Simulation summary

formula  symmetry  system  method  remark  total magnetic moment per atom [μB/atom]
SrFe3Cr9O19  P63/mmc  -  r2SCAN+U  -  0.4
Lu₂Cu₂O₂(OH)SeS  R3̄m, no. 166  -  r2SCAN+D4  -  0.0
FrMgF3  Pm-3m  -  HSE06  -  0.0
Cd₃TeO₆ (tricadmium tellurate)  R3̄, no. 148  -  r²SCAN  -  0.0
FeMoS4Cl  P4/nmm  -  TASK  -  0.0
Rh₃Se₈  R3̄, no. 148  -  r2SCAN+rVV10  -  0.0
BeSiB₂As₄  I4̄, no. 82  -  r²SCAN  -  0.0
EuSrTi₂O₆  I4̄2m, no. 121  at 4 GPa  PBEsol+SOC  -  0.7
Ba6Bi3O  Cmc21  -  r2SCAN+rVV10  -  0.1
Y₅ScMg₄  P4/mmm, no. 123  -  r²SCAN  -  0.0
Ca₂FeO₄  I4/mmm, no. 139  -  r2SCAN+U  -  0.6
LaY₂IrO₇  Cmcm, no. 63  -  HSE06  -  0.2
FeBON  Pmc2₁, no. 26  -  r²SCAN  -  0.0
LaMnPb  P4/nmm  -  TM  not the ground state  1.3
Al₄VO₇  Cmcm, no. 63  -  r2SCAN+U  -  0.0
CrCo₂Pd₆  Fmmm, no. 69  -  r²SCAN  -  0.2
Ni2Pd6Pt  C2/m  -  r²SCAN  -  0.5
scheelite-type lead tungsten oxide  I4₁/a, no. 88  -  r2SCANh  -  0.0
calcite-type iron(III) borate  -  -  revPBE  in its own antiferromagnetic order  0.0
Sm₂Ta₂O₇Cl₂  C2/m, no. 12  -  r²SCAN  4f moments left out  0.0
WFeAl  I4mm, no. 107  -  r²SCAN  -  0.0
Zn₃MnO₄  I4̄2m, no. 121  -  r2SCAN+U  -  0.0
La₃FeAu  C2/m, no. 12  (010) face, 5.7 Å film  r²SCAN  -  0.1
Na₂ZnSnGe₄  I4̄2d, no. 122  -  r²SCAN  -  0.0